magnesium cadmium zinc selenide MgCdZn5Se7 (space group R3m, no. 160); MACE-MPA-0 (machine-learned potential); lowest zone-center optical phonon frequency (negative if imaginary): 22.97 cm⁻¹
La-Mg-Zn compound LaMg2Zn (space group F-43m, no. 216); r²SCAN; elastic constant C11: 76.0 GPa; elastic constant C12: 31.1 GPa; elastic constant C44: 34.2 GPa